DFT results

rhodium vanadate(110) in Cmcm, orthorhombic, top layer V, then O, from the bulk band edges by r2SCAN → E_vac − E_VBM 7.68 eV